Computed values

Calculations on the Mössbauer signal from 121Sb nuclei in Hf2GeSb (space group R3m) with DFT-r2SCAN yield a Sb isomer shift δ (vs. InSb) of 1.61 mm/s, an e²qQ for Sb of -0.92 mm/s, a Vzz at the Sb nucleus of 2.10 ×10²¹ V/m² and a (Vxx − Vyy)/Vzz at the Sb site of 0.00.